Computed values

Compound	Space group	Theory	Remark	Result
ScCo2Ag	P4/mmm	DFT (PBEsol)	-	unit cell volume (Z = 1) 55.06 Å³
Al2NiLa3O9	P321, no. 150	r²SCAN+U	-	unit-cell volume (30 atoms) 332.1 Å³; volume per atom 11.07 Å³
PdMn3Nb2	P6_3/mmc, no. 194	hybrid DFT (HSE06)	-	unit cell volume (Z = 2) 163.6 Å³
NaNdFeWO6	P21	hybrid DFT (HSE06)	-	volume of the unit cell 241.0 Å³; number of atoms in the cell 20
CsHO	Cmc2_1, no. 36	DFT (PBEsol)	-	cell volume V (Z = 4) 209.9 Å³; volume per atom 17.49 Å³
Ga2Sc6N	Fm-3m, no. 225	DFT (PBEsol)	-	cell volume (Z = 4) 655.9 Å³; volume per atom 18.22 Å³
ScPtCuGa	F-43m	PET-OMat-S (machine-learned potential)	-	volume of the unit cell (Z = 4) 252.5 Å³; volume per atom 15.78 Å³
LaCrO3	Pm-3m	DFT (PBE)	not the ground state	volume of the unit cell 59.23 Å³; number of formula units Z 1
Zn2Cd6S3Se5	R3m, no. 160	DFT (PBEsol)	-	unit cell volume (hexagonal axes, 48 atoms) 972.7 Å³; volume per atom 20.26 Å³
Sn4As3Se	Cmmm, no. 65	DFT (r2SCAN)	-	cell volume 391.9 Å³; number of formula units Z 2
ZrAg2PbTe4	Cmm2, no. 35	DFT (PBE)	-	unit cell volume (Z = 2) 592.1 Å³
Ag2SmLiP2	P-3m1, no. 164	DFT (PBEsol)	-	volume of the unit cell 104.3 Å³; number of formula units Z 1
Ga2SeS	P-6m2, no. 187	PET-OMAD-S+D3(BJ) (machine-learned potential)	-	unit cell volume 172.5 Å³; number of formula units Z 2
Al3Ga2In2P7	I-4m2, no. 119	DFT (r2SCAN)	-	conventional cell volume (28 atoms) 610.0 Å³
orthorhombic tin monosulfide	Pnma, no. 62	DFT (PBE)	-	volume of the unit cell 204.5 Å³; number of atoms in the cell 8
FeAsSe	P2_1/c, no. 14	DFT (PBEsol)	-	cell volume 183.1 Å³; number of formula units Z 4